First-principles data

Within DFT-r2SCAN, the orthorhombic BaSbO$_2$Cl (010) surface [Cmcm] (terminated by half a layer of Cl, with Ba beneath, from the bulk band edges) is found to have a surface ionization energy of 5.93 eV.
Within DFT-r2SCAN, tetragonal PtRu [P4/mmm] is found to have a theoretical VBM–CBM gap of 0.00 eV.
A sheet of GaTeSiAs [P3m1] (1 layer) was studied in HSE06+D3 (remark: doubtful), where its surface ionization energy equals 5.85 eV.
tetragonal Ni$_2$LuB$_2$C [I4/mmm] was studied in DFT-r2SCAN, where its G-modulus equals 83.9 GPa, its Young's modulus E equals 221 GPa, its Poisson's ratio ν equals 0.32, its ρ equals 8.67 g/cm³, its bulk modulus under hydrostatic loading equals 204 GPa and its universal anisotropy index A^U equals 0.70.
rhombohedral Ga$_6$InP$_5$As$_2$ [R3m] was studied in DFT-HSE06, where its theoretical VBM–CBM gap equals 1.30 eV.
hexagonal Gd$_5$Ge$_3$O [P6$_3$/mcm] was studied in DFT-r2SCAN, where its G-modulus equals 54.1 GPa, its Young's modulus E equals 134 GPa, its Poisson's ratio ν equals 0.24, its ρ equals 8.45 g/cm³, its bulk modulus under hydrostatic loading equals 84.4 GPa and its universal anisotropy index A^U equals 0.09.
In experiments on GaS (P63/mmc), the formation enthalpy is -50 kcal/mol (298 K). beta-GaS [P63/mmc] was studied in HSE06+D3, where its E$_f$ equals -0.77 eV per atom.
Within r2SCAN + spin-orbit coupling, K2BaHgCl6 [R3] is found to have a valence-band spin splitting of 10 meV, a valence-band spin-splitting constant of 0.13 eV Å and a spin splitting of the conduction band of 0.00 meV.
Within DFT-r2SCAN, tetragonal Ir$_4$RhY$_2$Ge$_3$ [P$\bar{4}$m2] is found to have an electronic density of states N(E$_F$) with SO coupling of 0.44 per eV per atom.
half-Heusler GaPtTa was studied in DFT-PBEsol, where its E$_f$ equals -0.58 eV per atom.
Within r2SCAN+rVV10, rhombohedral Ge$_3$Te$_4$ [R$\bar{3}$m] is found to have a min. optical phonon freq. at Γ (imag. as negative) of 23.68 cm^-1.
rhombohedral Sn$_2$Hf$_5$C$_3$ [R$\bar{3}$m] was studied in DFT-r2SCAN, where its bulk modulus K equals 162 GPa.
Within DFT-HSE06, boron substituting for silicon in rhombohedral Si$_5$O$_{25}$P$_6$ [R$\bar{3}$] (6c position, (x, y, z) = (0, 0, 0.43)) (remark: further charges may be stable) is found to have an acceptor ionization energy (-/0) of 0.78 eV and a charge-state transition level (-/0) under the CBM of 7.06 eV.
orthorhombic MgCaBaAsP [Cmc2$_1$] was studied in r2SCAN+rVV10, where its splitting of the top two valence bands equals 0.20 eV.
monoclinic NaGeS$_2$ [P2/m] was studied in DFT-r2SCAN, where its electron density-of-states effective mass equals 0.41 mₑ, its CB effective density of states at room temperature equals 6.6e+18 per cm³, its splitting between the lowest and second-lowest conduction bands equals 0.76 eV, its effective mass of holes equals 1.0 mₑ, its DOS effective mass m*$_{DOS}$ (holes) equals 4.4 mₑ and its N$_v$ at room temperature equals 2.3e+20 per cm³.
Within DFT-r2SCAN, trigonal Ga$_2$Cr$_3$NbC$_2$ [P3m1] is found to have an ε$_2$ at 3 eV excluding the intraband (Drude) term of 16 and an ε$_2$ at 5 eV excluding the intraband (Drude) term of 13.